Computed values

| crystal | space group | case | theory | long-wavelength refractive index (IPA) | Δn(ω→0) in the IPA |
|---|---|---|---|---|---|
| MnUF6 | #225 | gap: HSE06, wavelength: 589, thickness: 500 | r2SCAN+U with independent particles and HSE06's gap, at long wavelengths | 1.44 | 0.003 |
| KBaAs | F-43m | gap: HSE06, wavelength: 589, thickness: 500 | r2SCAN+rVV10 with independent particles and HSE06's gap, at long wavelengths | 2.42 | 0.000 |
| KInBr2 | #62 | gap: G0W0, wavelength: 589, thickness: 500 | r2SCAN+rVV10 with independent particles and G0W0's gap, at long wavelengths | 1.98 | 0.114 |
| Ca3TeO6 | P21/c | gap: HSE06, wavelength: 589, thickness: 500 | r2SCAN with independent particles and HSE06's gap, at long wavelengths | 1.82 | 0.017 |